Simulation summary

| formula | space group | functional | result |
|---|---|---|---|
| Ru2Co3Ni | P3m1 | PET-OMat-S (machine-learned potential) | unit cell volume 72.32 Å³; number of formula units Z 1 |
| face-centered cubic titanium | - | PBEsol | unit cell volume 66.71 Å³; number of atoms in the cell 4; volume per atom 16.68 Å³ |
| V3Zn3C | Fd-3m | PBEsol | unit cell volume 1342 Å³; number of atoms in the cell 112; volume per atom 11.98 Å³ |
| silver aluminum sulfide | R-3m | r2SCAN+rVV10 | unit cell volume (hexagonal axes, Z = 3) 232.8 Å³; volume per atom 19.40 Å³ |
| LaThBe4C4 | P4/mmm | r²SCAN | unit-cell volume 106.6 Å³; number of atoms in the cell 10; volume per atom 10.66 Å³ |
| double perovskite Ba2ScTaO6 | Fm-3m | PBE | unit cell volume 569.6 Å³; number of atoms in the cell 40 |
| Li2TaB4 | P6/mmm | r²SCAN | cell volume V 77.35 Å³; number of atoms in the cell 7; volume per atom 11.05 Å³ |
| tungsten diarsenide | C2/m | MACE-MPA-0 (machine-learned potential) | cell volume V 208.9 Å³; number of atoms in the cell 12 |
| AlBO2 | Pmmn | HSE06 | conventional cell volume (Z = 4) 134.1 Å³; volume per atom 8.380 Å³ |
| Cr6ReO12 | R-3 | PBE+U | cell volume V (hexagonal axes) 602.5 Å³; number of formula units Z 3 |
| Fr5HF4 | I4/m | PET-MAD-S 1.6 (machine-learned potential) | volume of the conventional unit cell 604.0 Å³; number of formula units Z 2 |
| DyRe2Fe10 | Immm | PBE | cell volume V (Z = 2) 340.6 Å³ |